Calculated properties

We ran r²SCAN on tetragonal La2Rh4CuGa3 in P-4m2 and found that its closest Rh–Ga contact distance is 2.47 Å, its closest Rh–Cu contact distance is 2.52 Å and its closest La–Rh contact distance is 3.26 Å. We ran r²SCAN on monoclinic GdScGe2O7 in C2 and found that its closest Ge–O contact distance is 1.74 Å, its closest Sc–O contact distance is 2.08 Å and its closest Gd–O contact distance is 2.25 Å.